## HfNiAl [P-62m], uniaxial [1-100] strain of -3.6%, laterally clamped
CHGNet 0.3.0 (machine-learned potential) results
remark: doubtful: it relaxed to a cell whose proportions differ from the given one's by over 8%
elastic strain energy: 10.72 meV/atom
stress along the uniaxial loading direction (positive for tension): -6.432 GPa